When migration of the As(N)–V(N) pair in β-Si3N4 (q=+1) is calculated with DFT-HSE06, the migration barrier (along [0 0 1]) is 4.99 eV and the top of the highest hop in which the guest moves is 4.08 eV.

When diffusion of interstitial ruthenium in monoclinic ZrO2 (q=+4, unpaired electrons: 2) is calculated with RPA+ on HSE06's orbitals (remark: this method missed its lab check), the migration barrier (along [1 0 1]) is 3.08 eV.

When sulfur vacancy diffusion in CsErS2 [P63/mmc] (ion charge: -2, path: the easiest) is calculated with r2SCAN+rVV10 on a learned potential's paths, the migration barrier is 1.35 eV.

We ran HSE06 on a learned potential's paths on sulfur vacancy diffusion in ottemannite Sn2S3 (ion charge: -2, path: the easiest) and found that its migration barrier is 0.77 eV.

When migration of the Ta(Ti)–V(Ti) pair in hcp Ti is calculated with DFT-r2SCAN, the migration barrier (in all three dimensions) is 0.59 eV, the top of the highest hop in which the guest moves is 0.59 eV, the activation energy of diffusion is 2.87 eV, the vacancy formation energy is 2.34 eV and the solute-vacancy binding energy (positive if they attract) is 0.07 eV. In the lab, Ti (β, Im-3m) shows an activation energy of diffusion of 1.4527 eV (for Ta, below about 1200 C, radioactive tracer).

We ran HSE06 on a learned potential's paths on diffusion of interstitial beryllium in alpha-BeO (ion charge: 2, path: the easiest) and found that its migration barrier is 0.33 eV.

When migration of the Ge(La)–V(La) pair in hexagonal La2O3 (q=-2) is calculated with RPA+ on HSE06's orbitals (remark: The lowest form's or the saddle's largest moves, in the smaller cell and then in HSE06, add up to over 0.8 Å, so HSE06's value is less sure; this method missed its lab check), the migration barrier (within the (0 0 1) plane) is 2.23 eV.

We ran r2SCAN on a learned potential's paths on Ag migration by the vacancy mechanism in Ag3SbS4 [I-42m] (charge: 1, path: the easiest) and found that its migration barrier is 0.40 eV.

When diffusion of interstitial tantalum in zinc-blende GaP (q=+2, unpaired electrons: 3) is calculated with DFT-r2SCAN (remark: If the spin changes on the way, to 1 unpaired electrons, the barrier in r2SCAN could be as low as 1.89 eV; If the spin changes on the way, to 1 unpaired electrons, the barrier in HSE06 could be as low as 2.06 eV), the migration barrier (in all three dimensions) is 2.10 eV.

When beryllium vacancy diffusion in BeP2 [C2/c] (ion charge: 2, path: the easiest) is calculated with r2SCAN on a learned potential's paths, the migration barrier is 2.41 eV.

We ran DFT-HSE06 on diffusion of interstitial gold in rhombohedral LaAlO3 (q=-1) and found that its migration barrier (within the (1 -1 2) plane) is 0.92 eV.

We ran DFT-r2SCAN on diffusion of interstitial germanium in diamond-cubic C (q=+2) and found that its migration barrier (in all three dimensions) is 5.19 eV.

When Be migration by the interstitial mechanism in CdTe (zinc-blende, charge +2) is calculated with RPA+ on r2SCAN's orbitals (remark: this method missed its lab check), the migration barrier (in all three dimensions) is 0.76 eV.

When diffusion of interstitial aluminum in zinc-blende ZnTe (q=+3) is calculated with DFT-HSE06 (remark: In r2SCAN a form with the displaced host atom further from the guest, or the host further rearranged, lies up to 0.5 eV below the lowest compact form), the migration barrier (in all three dimensions) is 0.97 eV.

When C migration by the interstitial mechanism in Y2O3 [Ia-3] (bixbyite, charge +4) is calculated with DFT-r2SCAN, the migration barrier (in all three dimensions) is 2.04 eV.

When diffusion of interstitial boron in bulk 2H-WS2 (q=-1) is calculated with DFT-HSE06, the migration barrier (within the (0 0 1) plane) is 1.76 eV.

We ran RPA+ on HSE06's orbitals on migration of the Ga(Si)–V(Si) pair in 4H-SiC (q=-2, unpaired electrons: 3) (remark: The lowest form has the vacancy as far from the guest as the definition allows, so they may repel, and be kept together only by the definition; At the lowest form or the saddle a carrier is only weakly bound, and spreads over much of the supercell; If the spin changes on the way, to 1 unpaired electrons, the barrier in r2SCAN could be as low as 3.64 eV; If the spin changes on the way, to 1 unpaired electrons, the barrier in HSE06 could be as low as 3.52 eV; The program warned of lost_moment; this method missed its lab check) and found that its migration barrier (within the (0 0 1) plane) is 3.85 eV.

When diffusion of interstitial helium in rhombohedral YOF (q=0) is calculated with DFT-HSE06, the migration barrier (within the (0 0 1) plane) is 1.75 eV.

When sulfur vacancy diffusion in Ba4SnS5 [I4] (ion charge: -2, path: the easiest) is calculated with HSE06 on a learned potential's paths, the migration barrier is 1.01 eV.

When diffusion of interstitial antimony in diamond-cubic Ge (q=+1) is calculated with DFT-r2SCAN, the migration barrier (in all three dimensions) is 0.80 eV.

We ran RPA+ on r2SCAN's orbitals on diffusion of interstitial potassium in wurtzite ZnO (q=+1) (remark: this method missed its lab check) and found that its migration barrier (within the (0 0 1) plane) is 0.41 eV.

When Be migration by the interstitial mechanism in GeO2 [P42/mnm] (rutile, charge +2) is calculated with DFT-HSE06, the migration barrier (along [0 0 1]) is 0.61 eV.